With r2SCAN, we obtain for trigonal LiYPt2Ga2 (P-3m1, No. 164) an imaginary dielectric function ε2 (interband only) at 3 eV of 9.2 and an imaginary dielectric function ε2 (interband only) at 5 eV of 6.7.